| Formula | Symmetry | Case | Functional | Core-electron binding energy (CEBE) measured from the Fermi level [eV] | Core-level shift [eV] | Core-level shift in the initial-state approximation [eV] | Final-state screening contribution to the chemical shift [eV] |
|---|---|---|---|---|---|---|---|
| NiIr<sub>3</sub> | #139 | Ni 2p core electrons, reference: NiAl, in space group 221 | r²SCAN | 852.20 | -0.60 | 0.11 | -0.71 |
| Y<sub>6</sub>Ru<sub>5</sub>Rh | #65 | Y 3d core electrons, reference: yttrium, in space group 194 | r²SCAN | 154.77 | -1.03 | -1.54 | 0.51 |